Calculated properties

PBEsol run on NbC (space group F-43m) finished: unit cell volume = 110.4 Å³, number of atoms in the cell = 8
PBEsol run on tetragonal Co2Fe3 (space group P4/mmm) finished: volume of the conventional unit cell = 110.1 Å³, number of atoms in the cell = 10
r²SCAN run on trigonal Al6N5P (space group P3m1) finished: unit cell volume (12 atoms) = 140.5 Å³, volume per atom = 11.70 Å³
r²SCAN run on trigonal CrNaCs2I6 (space group P-3m1) finished: cell volume V = 434.2 Å³, number of formula units Z = 1
MACE-MPA-0 (machine-learned potential) run on orthorhombic Ni2Pd4Ge3 (space group Amm2) finished: volume of the conventional unit cell = 258.3 Å³, number of atoms in the cell = 18, volume per atom = 14.35 Å³
r²SCAN run on YLuCu2Te4 (space group P2/m) finished: unit-cell volume (Z = 1) = 222.7 Å³, volume per atom = 27.84 Å³
PBE run on cubic Ti4CaBa3O12 (space group Im-3m) finished: unit cell volume = 509.2 Å³, number of formula units Z = 2, volume per atom = 12.73 Å³
PET-MAD-S 1.6 (machine-learned potential) run on orthorhombic ZrSiO4 (space group Cmmm) finished: unit-cell volume = 123.2 Å³, number of atoms in the cell = 12
MACE-MPA-0 (machine-learned potential) run on HgZnSSe (space group R3m) finished: cell volume V (hexagonal axes) = 304.1 Å³, number of atoms in the cell = 12, volume per atom = 25.34 Å³
PBEsol run on Pb2TeS (space group R-3m) finished: unit cell volume (hexagonal axes, 12 atoms) = 349.9 Å³
r²SCAN run on triclinic TaSbO4 (space group P-1) finished: volume of the conventional unit cell = 332.4 Å³, number of atoms in the cell = 24
MACE-MPA-0 (machine-learned potential) run on LiBiO3 (space group R3c) finished: volume of the conventional unit cell (hexagonal axes) = 363.3 Å³, number of formula units Z = 6, volume per atom = 12.11 Å³
mBEEF run on orthorhombic Mo2HfTaP4 (space group Pmm2) finished: unit-cell volume (8 atoms) = 122.0 Å³
LDA run on In5GaNAs5 (space group Cm) finished: volume of the unit cell = 587.6 Å³, number of atoms in the cell = 24
r²SCAN+rVV10 run on tetragonal OsGd2 (space group I4/mmm) finished: unit cell volume (6 atoms) = 153.5 Å³
PBE run on orthorhombic MoBr3 (space group Pmmn) finished: unit cell volume (16 atoms) = 599.4 Å³, volume per atom = 37.46 Å³
r²SCAN+SOC run on trigonal YLa3S6 (space group P3m1) finished: unit cell volume = 260.5 Å³, number of atoms in the cell = 10
PBEsol run on LaNi2In2B (space group P4/mmm) finished: unit cell volume (Z = 1) = 102.4 Å³, volume per atom = 17.07 Å³
r²SCAN+U run on orthorhombic Cr7Al7TlGeSb8O48 (space group Cmm2) finished: unit cell volume = 1464 Å³, number of atoms in the cell = 144
PBEsol run on cubic CdPbTe2 (space group Fd-3m) finished: cell volume V = 1925 Å³, number of formula units Z = 16
r²SCAN run on tetragonal HgMgTe2 (space group I-42d) finished: unit-cell volume = 553.3 Å³, number of formula units Z = 4
r²SCAN run on monoclinic Ni3Pd2B2 (space group C2/m) finished: cell volume (Z = 2) = 144.3 Å³
PBE run on Ga3AlN4 (space group Cm) finished: unit cell volume = 183.6 Å³, number of atoms in the cell = 16, volume per atom = 11.48 Å³
rSCAN run on cubic VNb (space group Pm-3m) (remark: doubtful) finished: unit-cell volume (Z = 1) = 31.84 Å³, volume per atom = 15.92 Å³